DFT results

According to r²SCAN, CrMnIr6 (P4/mmm) has a field gradient Vzz (Cr) of 0.03 ×10²¹ V/m², a field gradient Vzz (Mn) of -0.24 ×10²¹ V/m², a field gradient's asymmetry (Mn) of 0.00, a quadrupole coupling size (Mn) of 1.94 MHz and a highest NQR line (Mn) of 0.583 MHz.